First-principles data

When a tin substitutional on hafnium paired with the fluorine interstitial in monoclinic hafnium dioxide (No. 14) is calculated with hybrid DFT (HSE06) (remark: Sn_Hf–F_i can rearrange into a lower defect), the total magnetic moment in charge state 0 is 1 Bohr magnetons, the total magnetic moment in charge state -1 is 0 Bohr magnetons and the total magnetic moment in charge state -3 is 0 Bohr magnetons.
When a sulfur substitutional on phosphorus in zincblende gallium(III) phosphide (No. 216) is calculated with hybrid DFT (HSE06), the total magnetic moment in charge state +1 is 0 Bohr magnetons.
We ran hybrid DFT (HSE06) on Cl on O's site next to interstitial F in monoclinic ZrO2 (P21/c) and found that its total magnetic moment in charge state +2 is 0 Bohr magnetons, its total magnetic moment in charge state 0 is 0 Bohr magnetons and its total magnetic moment in charge state -1 is 1 Bohr magnetons.
When a hafnium substitutional on gallium paired with a sulfur substitutional on oxygen in monoclinic gallia is calculated with hybrid DFT (HSE06), the total magnetic moment in charge state +3 is 0 Bohr magnetons and the total magnetic moment in charge state +1 is 0 Bohr magnetons.
We ran hybrid DFT (HSE06) on a sulfur substitutional on nitrogen paired with a zinc substitutional on aluminum in 2H-aluminum nitride and found that its total magnetic moment in charge state +1 is 1 Bohr magnetons and its total magnetic moment in charge state 0 is 0 Bohr magnetons.
We ran hybrid DFT (HSE06) on a fluorine substitutional on oxygen paired with a gallium substitutional on zinc in wurtzite zinc(II) oxide (No. 186) and found that its total magnetic moment in charge state +2 is 0 Bohr magnetons.
When phosphorus on the indium site paired with a selenium substitutional on phosphorus in zincblende indium(III) phosphide (No. 216) is calculated with hybrid DFT (HSE06), the total magnetic moment in charge state +2 is 1 Bohr magnetons and the total magnetic moment in charge state +1 is 0 Bohr magnetons.
When Mg on Sn's site in rutile SnO2 (P42/mnm) is calculated with hybrid DFT (HSE06), the total magnetic moment in charge state 0 is 2 Bohr magnetons, the total magnetic moment in charge state -1 is 1 Bohr magnetons and the total magnetic moment in charge state -2 is 0 Bohr magnetons.
We ran hybrid DFT (HSE06) on a lithium substitutional on beryllium paired with a missing oxygen atom in wurtzite beryllia (No. 186) and found that its total magnetic moment in charge state +1 is 0 Bohr magnetons, its total magnetic moment in charge state 0 is 1 Bohr magnetons and its total magnetic moment in charge state -1 is 0 Bohr magnetons.
We ran hybrid DFT (HSE06) on carbon on the silicon site paired with the nitrogen interstitial in 4H-silicon carbide (remark: the host may rearrange around C_Si–N_i(+3); C_Si–N_i can rearrange into a lower defect) and found that its total magnetic moment in charge state +3 is 0 Bohr magnetons.
We ran hybrid DFT (HSE06) on Al on Zn's site in zinc-blende ZnS (F-43m) and found that its total magnetic moment in charge state +1 is 0 Bohr magnetons.
When C on O's site next to Si on Al's site in α-Al2O3 (R-3c) is calculated with hybrid DFT (HSE06), the total magnetic moment in charge state +3 is 0 Bohr magnetons, the total magnetic moment in charge state +2 is 1 Bohr magnetons, the total magnetic moment in charge state +1 is 2 Bohr magnetons, the total magnetic moment in charge state 0 is 1 Bohr magnetons, the total magnetic moment in charge state -1 is 0 Bohr magnetons and the total magnetic moment in charge state -3 is 0 Bohr magnetons.
We ran hybrid DFT (HSE06) on a substitutional tin impurity paired with a substitutional tellurium impurity in c-silicon and found that its total magnetic moment in charge state +2 is 0 Bohr magnetons, its total magnetic moment in charge state +1 is 1 Bohr magnetons and its total magnetic moment in charge state 0 is 0 Bohr magnetons.
We ran hybrid DFT (HSE06) on C on As's site next to Cu on Ga's site in zinc-blende GaAs (F-43m) (remark: another spin is within 0.1 eV) and found that its total magnetic moment in charge state -1 is 2 Bohr magnetons.
We ran hybrid DFT (HSE06) on a substitutional phosphorus impurity paired with the oxygen interstitial in diamond-cubic germanium (No. 227) and found that its total magnetic moment in charge state +1 is 0 Bohr magnetons.
When a chlorine substitutional on selenium paired with the hydrogen interstitial in 2H-tungsten diselenide (No. 194) is calculated with hybrid DFT (HSE06), the total magnetic moment in charge state +2 is 0 Bohr magnetons, the total magnetic moment in charge state +1 is 1 Bohr magnetons, the total magnetic moment in charge state 0 is 0 Bohr magnetons and the total magnetic moment in charge state -1 is 1 Bohr magnetons.
When an aluminum substitutional on indium paired with a carbon substitutional on oxygen in bixbyite indium sesquioxide (No. 206) is calculated with hybrid DFT (HSE06), the total magnetic moment in charge state +4 is 0 Bohr magnetons and the total magnetic moment in charge state +2 is 0 Bohr magnetons.
When a hafnium substitutional on silicon paired with the sodium interstitial in low quartz (silicon dioxide) is calculated with hybrid DFT (HSE06) (remark: the host may rearrange around Hf_Si–Na_i(-1)), the total magnetic moment in charge state -1 is 0 Bohr magnetons.
When an aluminum substitutional on zinc in IGZO (InGaZnO4) (No. 10) (an ordered alloy) is calculated with hybrid DFT (HSE06), the total magnetic moment in charge state +1 is 0 Bohr magnetons.